Simulation summary

r²SCAN+rVV10 predicts that NbIrPt6B in P4/mcc has an E$_f$ of -0.17 eV/atom.